Computed values

Task: estimate the r2SCAN+rVV10 result for zirconium tritelluride (P21/m).
Answer: volume of the unit cell (Z = 2) 236.2 Å³

Q: What does r²SCAN give for MgAl2 (Fmmm)?
A: The unit cell volume (Z = 4) is 213.0 Å³ and the volume per atom is 17.75 Å³.

Task: estimate the SCAN0 result for aluminum nitride (P42/mnm).
Answer: unit cell volume (Z = 4) 84.89 Å³ and volume per atom 10.61 Å³

Q: What does BEEF-vdW give for SiGeTe2I2 (P-1)?
A: The unit-cell volume is 498.5 Å³ and the number of formula units Z is 2.